Simulation summary

Q: What does DFT (r2SCAN) give for titanium incorporated on the silicon site in amorphous Hf16.67O66.67Si16.67 (mean over sites, Fermi level at the valence band's top, against ω-Ti and Si) (remark: the same calculation in HSE06 failed its lab check; a learned potential made the glass)?
A: The formation energy for q = +1 is -0.36 eV, the formation energy for q = 0 is -0.37 eV, the formation energy for q = -1 is 3.79 eV and the formation energy for q = -2 is 8.06 eV.